DFT results

crystal; symmetry; method; result; experiment
Li2MnS3; C2/m; r²SCAN shifted to the HSE06 gap; "static refractive index n(0) 3.28; high-frequency dielectric constant 10.8; n at 589 nm 3.54; optical anisotropy Δn in the long-wavelength limit 0.451; birefringence value (Δn) at λ = 589 nm 0.769; optical absorption edge at 1 μm⁻¹ (direct transitions only) 1.51 eV"; -
U2O3Cl4; C2/m; r²SCAN+rVV10 shifted to the HSE06 gap; "static refractive index n(0) 1.95; high-frequency dielectric constant 3.80; n at 589 nm 2.00; optical anisotropy Δn in the long-wavelength limit 0.128; birefringence value (Δn) at λ = 589 nm 0.149; Abbe number 25"; -
orthorhombic PbBr2; -; r²SCAN shifted to the HSE06 gap+SOC; "static refractive index n(0) 2.42; high-frequency dielectric constant 5.85; n at 589 nm 2.59; optical anisotropy Δn in the long-wavelength limit 0.056; birefringence value (Δn) at λ = 589 nm 0.067; Abbe number 10"; refractive index = 2.53 (white light)
Ni3V2S8; Pbam; r²SCAN shifted to the HSE06 gap; "static refractive index n(0) 4.01; high-frequency dielectric constant 16.0; n at 589 nm 3.88; optical anisotropy Δn in the long-wavelength limit 0.299; birefringence value (Δn) at λ = 589 nm 1.358; optical absorption edge at 1 μm⁻¹ (direct transitions only) 0.98 eV"; -
SmHS; P-6m2, No. 187; r²SCAN shifted to the HSE06 gap; "static refractive index n(0) 2.60; high-frequency dielectric constant 6.76; n at 589 nm 2.76; optical anisotropy Δn in the long-wavelength limit 0.046; birefringence value (Δn) at λ = 589 nm 0.076; optical absorption edge at 1 μm⁻¹ (direct transitions only) 3.06 eV"; -
ZnHSe; C2/m, No. 12; r²SCAN+rVV10 shifted to the HSE06 gap; "static refractive index n(0) 2.16; high-frequency dielectric constant 4.69; n at 589 nm 2.27; optical anisotropy Δn in the long-wavelength limit 0.159; birefringence value (Δn) at λ = 589 nm 0.202; Abbe number 15"; -
C6H8CoO4; P2/c, No. 13; r²SCAN+rVV10 shifted to the HSE06 gap; "static refractive index n(0) 1.59; high-frequency dielectric constant 2.51; n at 589 nm 1.60; optical anisotropy Δn in the long-wavelength limit 0.082; birefringence value (Δn) at λ = 589 nm 0.086; Abbe number 63"; -
RuMnLiO6; C2, No. 5; r²SCAN shifted to the HSE06 gap; "static refractive index n(0) 2.91; high-frequency dielectric constant 8.47; n at 589 nm 3.60; optical anisotropy Δn in the long-wavelength limit 0.705; birefringence value (Δn) at λ = 589 nm 1.401; optical absorption edge at 1 μm⁻¹ (direct transitions only) 1.61 eV"; -
Li2ZnSnO4; Pc; r²SCAN shifted to the HSE06 gap; "static refractive index n(0) 1.81; high-frequency dielectric constant 3.29; n at 589 nm 1.86; optical anisotropy Δn in the long-wavelength limit 0.021; birefringence value (Δn) at λ = 589 nm 0.025; Abbe number 24"; -
C12H11NO2; P-1, No. 2; r²SCAN+rVV10 shifted to the HSE06 gap; "static refractive index n(0) 1.82; high-frequency dielectric constant 3.33; n at 589 nm 1.92; optical anisotropy Δn in the long-wavelength limit 0.532; birefringence value (Δn) at λ = 589 nm 0.689; Abbe number 10"; -
Li4ZnN6H12; C2221, No. 20; r²SCAN shifted to the HSE06 gap; "static refractive index n(0) 1.62; high-frequency dielectric constant 2.62; n at 589 nm 1.64; optical anisotropy Δn in the long-wavelength limit 0.043; birefringence value (Δn) at λ = 589 nm 0.052; Abbe number 40"; -
RuRbCl6; R-3m, No. 166; r²SCAN+rVV10 shifted to the HSE06 gap; "static refractive index n(0) 2.35; high-frequency dielectric constant 5.50; n at 589 nm 3.72; optical anisotropy Δn in the long-wavelength limit 0.052; birefringence value (Δn) at λ = 589 nm 0.260; optical absorption edge at 1 μm⁻¹ (direct transitions only) 1.77 eV"; -
Ag3In2As3O12; C2/c, No. 15; r²SCAN shifted to the HSE06 gap; "static refractive index n(0) 1.91; high-frequency dielectric constant 3.64; n at 589 nm 1.97; optical anisotropy Δn in the long-wavelength limit 0.041; birefringence value (Δn) at λ = 589 nm 0.054; optical absorption edge at 1 μm⁻¹ (direct transitions only) 2.70 eV"; -
W2VTlO8; P-3m1, No. 164; r²SCAN+U shifted to the HSE06 gap; "static refractive index n(0) 1.90; high-frequency dielectric constant 3.63; n at 589 nm 1.95; optical anisotropy Δn in the long-wavelength limit 0.019; birefringence value (Δn) at λ = 589 nm 0.015; Abbe number 28"; -
Ta2CaBa3O9; P-3m1, No. 164; r²SCAN shifted to the HSE06 gap; "static refractive index n(0) 2.01; high-frequency dielectric constant 4.05; n at 589 nm 2.05; optical anisotropy Δn in the long-wavelength limit 0.020; birefringence value (Δn) at λ = 589 nm 0.022; Abbe number 36"; -
K2O2Cl2; P-3m1, No. 164; r²SCAN+rVV10 shifted to the HSE06 gap; "static refractive index n(0) 1.53; high-frequency dielectric constant 2.34; n at 589 nm 1.56; optical anisotropy Δn in the long-wavelength limit 0.057; birefringence value (Δn) at λ = 589 nm 0.051; Abbe number 21"; -
ZnSrOSe; Pnma, No. 62; r²SCAN shifted to the HSE06 gap; "static refractive index n(0) 2.12; high-frequency dielectric constant 4.50; n at 589 nm 2.21; optical anisotropy Δn in the long-wavelength limit 0.143; birefringence value (Δn) at λ = 589 nm 0.179; Abbe number 17"; -
RaF4; R-3m, No. 166; r²SCAN shifted to the HSE06 gap; "static refractive index n(0) 2.19; high-frequency dielectric constant 4.78; optical anisotropy Δn in the long-wavelength limit 1.603; optical absorption edge at 1 μm⁻¹ (direct transitions only) 3.00 eV; calculated absorption onset relative to the band gap 0.02 eV; optical absorption edge at 10 μm⁻¹ (direct transitions only) 3.00 eV"; -
PtZnF6; P-31c, No. 163; r²SCAN shifted to the HSE06 gap; "static refractive index n(0) 1.73; high-frequency dielectric constant 2.98; n at 589 nm 1.76; optical anisotropy Δn in the long-wavelength limit 0.021; birefringence value (Δn) at λ = 589 nm 0.024; Abbe number 34"; -
Rb3K2NaBr6; C2/m; r²SCAN+rVV10 shifted to the HSE06 gap; "static refractive index n(0) 1.62; high-frequency dielectric constant 2.63; n at 589 nm 1.64; optical anisotropy Δn in the long-wavelength limit 0.002; birefringence value (Δn) at λ = 589 nm 0.002; Abbe number 38"; -
CuBa2TeO6; C2/m, No. 12; r²SCAN shifted to the HSE06 gap; "static refractive index n(0) 1.95; high-frequency dielectric constant 3.81; n at 589 nm 2.00; optical anisotropy Δn in the long-wavelength limit 0.062; birefringence value (Δn) at λ = 589 nm 0.074; Abbe number 24"; -
PaGa2InBr8; P2/m, No. 10; r²SCAN+rVV10 shifted to the HSE06 gap; "static refractive index n(0) 2.15; high-frequency dielectric constant 4.64; n at 589 nm 2.76; optical anisotropy Δn in the long-wavelength limit 0.128; birefringence value (Δn) at λ = 589 nm 0.661; optical absorption edge at 1 μm⁻¹ (direct transitions only) 1.91 eV"; -
Sr2SmBiO6; P21/c; r²SCAN shifted to the HSE06 gap; "static refractive index n(0) 1.99; high-frequency dielectric constant 3.96; n at 589 nm 2.04; optical anisotropy Δn in the long-wavelength limit 0.015; birefringence value (Δn) at λ = 589 nm 0.016; Abbe number 24"; -
Ag2SrTeO6; P21/c, No. 14; r²SCAN shifted to the HSE06 gap; "static refractive index n(0) 3.01; high-frequency dielectric constant 9.07; n at 589 nm 2.09; optical anisotropy Δn in the long-wavelength limit 1.741; birefringence value (Δn) at λ = 589 nm 0.819; optical absorption edge at 1 μm⁻¹ (direct transitions only) 1.74 eV"; -